DFT results

DFT (r2SCAN) gives trigonal Ru4CoMn3 [P-3m1] a net spin moment of 0.00 μ_B/atom.
r2SCAN+rVV10 gives trigonal ZrMg2N2 [P-3m1] a net spin moment of 0.00 μ_B/atom.
r2SCAN+U gives cubic FeAgFr2F6 [Fm-3m] a net spin moment of 0.00 μ_B/atom.
DFT (r2SCAN) predicts that tetragonal Ag5ZrMg4 [P4/mmm] has a net spin moment of 0.08 μ_B/atom.
DFT (PBEsol) predicts that rhombohedral NiCoLa2O6 [R-3] (shear strain of +1.2% between the [11-20] and [1-100] directions) has a net spin moment of 0.21 μ_B/atom.
r2SCAN+U+rVV10 gives V3OF11 [P1] a net spin moment of 0.13 μ_B/atom.
DFT (r2SCAN) gives hexagonal CrAs (chromium arsenide) [P6_3/mmc] a net spin moment of 0.00 μ_B/atom. As measured, CrAs (zincblende, F-43m) has a saturation moment per atom of 1.5 μB (film, 300 K, epitaxial on GaAs(001), field in plane, SQUID magnetometry).
DFT (r2SCAN) gives tetragonal Cd8Ni4Li [I4/mmm] a net spin moment of 0.00 μ_B/atom.